NbMoW₂Ru₄Co₈ (I4mm)
functional: DFT (r2SCAN)
a-axis lattice constant: 5.213 Å
c: 14.58 Å
density ρ: 12.01 g/cc
avg. NN distance rNN: 2.538 Å
minimum distance from Nb to its nearest neighbors: 2.554 Å
largest Nb–ligand distance in the first coordination shell: 2.689 Å

PdGeSeS₂ (C2/m)
functional: r2SCAN+rVV10
B/G: 2.14
longitudinal sound velocity vL: 3.09 km s⁻¹
shear wave velocity: 1.66 km s⁻¹
average sound velocity: 1.85 km s⁻¹
Debye temperature θD: 196 K
theoretical minimum κL: 0.45 W/mK

NaYRuH6 (F-43m), Ru vacancy
functional: hybrid DFT (HSE06)
transition level (2+/0) above Ev: 2.23 eV
transition level (2+/0) below Ec: 1.71 eV
transition level (0/2−) above Ev: 2.89 eV
transition level (0/2−) below Ec: 1.06 eV

Ta2RhSe6 (C2/m)
functional: r2SCAN+rVV10
formation enthalpy: -0.8 eV/atom

SrVAsO₆ (P312)
functional: RPA@r2SCAN
formation enthalpy: -2.3 eV/atom

BiBe26Se27 (F-43m)
functional: HSEsol
average volume per atom: 17 Å3/atom

MgNb₄VO₁₂ (P1)
functional: r2SCAN+U
B/G: 2.21
longitudinal sound velocity vL: 6.20 km s⁻¹
shear wave velocity: 3.29 km s⁻¹
average sound velocity: 3.68 km s⁻¹
Debye temperature θD: 475 K
theoretical minimum κL: 1.3 W/mK

RbAsS₂ (Cc), +2% biaxial strain in the (010) plane
functional: SCAN+rVV10
strain energy: 3.169 meV/atom
avg. in-plane stress (+ = tension): 0.847 GPa

LaVGe (P4/nmm)
functional: DFT (r2SCAN)
relative change in magnetic moment per unit volumetric strain, (dM/M)/(dV/V): 1.62
bulk modulus of elasticity: 56.6 GPa

CsCl-type HfPd
functional: DFT (r2SCAN)
stiffness matrix element C11: 184 GPa
stiffness matrix element C12: 152 GPa
stiffness matrix element C44: 41.8 GPa

IrPt₇ (Fm3̄m), neutral platinum antisite on the iridium site, 32-atom cell
functional: r2SCAN+SOC
DOS near EF (about ±0.4 eV): 1.353 states/eV per atom

Ba₂P (Pnnm)
functional: r2SCAN+rVV10
average Bader charge of Ba: 1.00 e
average Bader charge of P: -2.00 e